* SrTlNaCl<sub>6</sub> (space group P-31c): r²SCAN+rVV10 computed band gap 2.7 eV
* MnRh2O6 (space group P42/mnm): r²SCAN+U modulus of rigidity 94.3 GPa, modulus of elasticity 251 GPa, Poisson's ratio (μ) 0.33, crystallographic density D<sub>x</sub> 6.56 g cm⁻³, bulk modulus 245 GPa, universal elastic anisotropy (A<sub>U</sub>) 5.4